DFT results

[DFT-r2SCAN] Cr₅In₃Si₂ (space group P1̄): net magnetic moment = 0.00 μB/formula unit
[DFT-PBE] Na3SbS3 (space group R3m): net magnetic moment = 0.00 μB/formula unit
[r2SCAN+rVV10] Au₂BrI (space group Cmme): net magnetic moment = 0.00 μB/formula unit
[DFT-PBEsol] F₁₂HIr₂Na₅ (space group C2): net magnetic moment = 0.00 μB/formula unit
[DFT-PBEsol] HfSeTe₃V (space group Pm) (remark: another spin order may be lower): net magnetic moment = 1.35 μB/formula unit
[DFT-r2SCAN] O₇Ru₂Zn₂ (space group P3̄1m): net magnetic moment = 0.00 μB/formula unit
[r2SCAN+U] spinel manganese chromite: net magnetic moment = 1.00 μB/formula unit
[DFT-r2SCAN] Ca5Ir2ICl (space group R3m): net magnetic moment = 0.00 μB/formula unit
[DFT-r2SCAN] Ni2Al2Si (space group P-3m1): net magnetic moment = 0.00 μB/formula unit
[r2SCAN+rVV10] Cl₆Cs₂Si (space group Fm3̄m): net magnetic moment = 0.00 μB/formula unit
[r2SCAN+rVV10] Ga₂Hg₅S₈ (space group I4̄m2): net magnetic moment = 0.00 μB/formula unit
[DFT-r2SCAN] ClMn₂P (space group Cm): net magnetic moment = 0.00 μB/formula unit
[GAM] CuNi₅ (space group P6̄m2) (remark: other calculations of this phase find no net moment): net magnetic moment = 3.12 μB/formula unit
[DFT-r2SCAN] AgNiSr (space group Pnma): net magnetic moment = 0.00 μB/formula unit
[DFT-HSE06] SrNiF4 (space group Cmcm) (remark: other calculations of this phase find no net moment): net magnetic moment = 2.00 μB/formula unit
[DFT-HSE06] FeTa₅ (space group P4/mmm) (remark: other calculations of this phase find no net moment): net magnetic moment = 0.57 μB/formula unit
[DFT-r2SCAN] HfP₂Ta (space group Imm2) (remark: the magnetic order is undecided): net magnetic moment = 0.47 μB/formula unit
[r2SCAN+rVV10] K2Bi3 (space group Fmmm): net magnetic moment = 0.00 μB/formula unit
[DFT-r2SCAN] SrAg2SiSe4 (space group Ama2): net magnetic moment = 0.00 μB/formula unit
[DFT-HSE06] GeNaO₅Sb (space group C2/c): net magnetic moment = 0.00 μB/formula unit
[r2SCAN+rVV10] Ge2S3 (space group C2/c): net magnetic moment = 0.00 μB/formula unit
[DFT-r2SCAN] SiTh₂ (space group I4/m): net magnetic moment = 0.00 μB/formula unit
[LDA (VWN)] FePdPt₂ (space group P4/mmm) (remark: not the ground state): net magnetic moment = 4.22 μB/formula unit
[r2SCAN+U] NiO₆PuY (space group P3̄1c): net magnetic moment = 0.00 μB/formula unit
[DFT-PBEsol] Ba₂O₉V₅ (space group P4/mmm): net magnetic moment = 0.05 μB/formula unit
[DFT-r2SCAN] As₆BaBe₆Sr₂ (space group P3̄1m): net magnetic moment = 0.00 μB/formula unit
[DFT-r2SCAN] Al₅CrSc (space group P4/mmm): net magnetic moment = 0.00 μB/formula unit
[DFT-r2SCAN] Al₂BeP₄Si (space group I4̄2m): net magnetic moment = 0.00 μB/formula unit
[HSEsol] Ca₂LaNaS₄ (space group I4/mmm): net magnetic moment = 0.00 μB/formula unit
[DFT-r2SCAN] AuBaCl₂F₃Sr (space group Cmme): net magnetic moment = 0.00 μB/formula unit
[DFT-PBEsol] HfFe2 (space group Fd-3m): net magnetic moment = 3.02 μB/formula unit
[r2SCAN+rVV10] BiO₅Ru (space group P1̄): net magnetic moment = 0.50 μB/formula unit